Simulation summary

Li2MgSiS4 in I-4 by LDA => TD-DFT optical penetration depth δ_p at λ = 30.4 nm 439.4 nm, TD-DFT optical penetration depth δ_p at λ = 58.4 nm 26.4 nm, reflectivity at 30.4 nm (TDDFT) 0.13 %, reflectivity at 58.4 nm (TDDFT) 5.3 %, attenuation length at λ = 30.4 nm normalized to its value at λ = 58.4 nm 16.7
Be2W in Fd-3m by LDA => TD-DFT optical penetration depth δ_p at λ = 30.4 nm 23.2 nm, TD-DFT optical penetration depth δ_p at λ = 58.4 nm 9.0 nm, reflectivity at 30.4 nm (TDDFT) 0.27 %, reflectivity at 58.4 nm (TDDFT) 35.1 %
PtW3 in Pm-3n by r2SCAN => TD-DFT optical penetration depth δ_p at λ = 30.4 nm 13.5 nm, TD-DFT optical penetration depth δ_p at λ = 58.4 nm 4.6 nm, reflectivity at 30.4 nm (TDDFT) 0.80 %, reflectivity at 58.4 nm (TDDFT) 32.8 %
Ac4GdS5 in I4/m by LDA => TD-DFT optical penetration depth δ_p at λ = 30.4 nm 47.5 nm, TD-DFT optical penetration depth δ_p at λ = 58.4 nm 9.1 nm, reflectivity at 30.4 nm (TDDFT) 0.73 %, reflectivity at 58.4 nm (TDDFT) 7.4 %, attenuation length at λ = 30.4 nm normalized to its value at λ = 58.4 nm 5.2
MnOs in Pm-3m by r2SCAN => TD-DFT optical penetration depth δ_p at λ = 30.4 nm 20.2 nm, TD-DFT optical penetration depth δ_p at λ = 58.4 nm 5.5 nm, reflectivity at 30.4 nm (TDDFT) 1.01 %, reflectivity at 58.4 nm (TDDFT) 21.6 %
Li2ThCl6 in P-31m by LDA => TD-DFT optical penetration depth δ_p at λ = 30.4 nm 104.0 nm, TD-DFT optical penetration depth δ_p at λ = 58.4 nm 10.7 nm, reflectivity at 30.4 nm (TDDFT) 0.43 %, reflectivity at 58.4 nm (TDDFT) 6.7 %, attenuation length at λ = 30.4 nm normalized to its value at λ = 58.4 nm 9.7